| Crystal | Symmetry | Case | Theory | Result |
|---|---|---|---|---|
| triclinic C₃₂H₃₄Cl₄O₆W₂ | P1̄ | - | r²SCAN+rVV10 | ΔHf -0.18 eV per atom |
| monoclinic Ca₂B₂O₅ | P2₁/c | - | r²SCAN shifted to the HSE06 gap | long-wavelength refractive index 1.64; electronic part of the relative permittivity (εel) 2.70; refractive index at 589 nm 1.66; static electronic birefringence 0.057; Δn(589 nm) 0.060; Abbe no. 66 |
| CaAgF4 | I4/mcm | at 300 K | DFT (r2SCAN) | 3rd-order/2nd-order force ratio in percent for thermal displacements with classical statistics 22; percentage share of four-phonon interactions in the scattering of heat-conducting phonons 11; coherences' conductivity κC as a percentage of total lattice thermal conductivity 10 |
| rhombohedral BaPb₂P₂ | R3̄m | - | r²SCAN+SOC | r2SCAN+SOC band gap 0.06 eV |